Computed values

Crystal, Symmetry, Method, Remark, Energy relative to the P63/mmc structure [meV/atom]
NaCl-type HgSe, -, sX-LDA, doubtful: it includes the strain energy of another functional's geometry, 18.58
Ni2In, Cmcm, hybrid DFT (HSE06), doubtful: it includes the strain energy of another functional's geometry, -6.31